Simulation summary

MnCo$_2$Ge in #225, under biaxial strain of -1.5% in the (001) plane by PBEsol => local orbital moment on the most magnetic species 0.016 μ_B, strain energy 4.360 meV per atom, direction-averaged in-plane stress σ$_{ip}$ (positive for tension) -4.041 GPa
L21 MnCo$_2$Al, under biaxial strain of -1.5% in the (001) plane by PBEsol => local orbital moment on the most magnetic species 0.015 μ_B, strain energy 4.168 meV per atom, direction-averaged in-plane stress σ$_{ip}$ (positive for tension) -3.964 GPa